First-principles data

monoclinic Mg(HSeO3)2 (magnesium hydrogen selenite) (P21/c) by DFT (r2SCAN) => E_hull 0.0 meV atom⁻¹, cohesive energy per atom 3.91 eV/atom, calculated density 3.51 g/cc
Ag3(PF6)Cl2 (C2/m) by DFT (r2SCAN) => E_hull 0.0 meV atom⁻¹, cohesive energy per atom 3.50 eV/atom, calculated density 4.52 g/cc
hexagonal Cu3Ta7O19 (copper tantalum oxide) (P63/m) by DFT (r2SCAN) => E_hull 20 meV atom⁻¹, cohesive energy per atom 6.86 eV/atom, calculated density 8.61 g/cc, formation energy per atom including spin-orbit coupling -2.666 eV/atom
rhombohedral Lu-Co compound Lu2Co7 (R-3m) by DFT (r2SCAN) => E_hull 22 meV atom⁻¹, cohesive energy per atom 4.78 eV/atom, calculated density 10.18 g/cc